Calculated properties

ZrSi2O6 (space group C2/c), Co on Zr's site by r2SCAN with HSE06 band edges (remark: further charges may be stable) => transition level below conduction band (+1/0) 6.27 eV, transition level above valence band (0/-1) 2.12 eV, transition level below conduction band (0/-1) 4.67 eV, transition level above valence band (-1/-2) 3.93 eV, transition level below conduction band (-1/-2) 2.86 eV
Li2HfF6 (space group P-31m), interstitial F by r2SCAN with HSE06 band edges => transition level below conduction band (+2/+1) 9.76 eV, transition level above valence band (+1/0) 1.50 eV, transition level below conduction band (+1/0) 8.40 eV, transition level above valence band (0/-1) 2.81 eV, transition level below conduction band (0/-1) 7.09 eV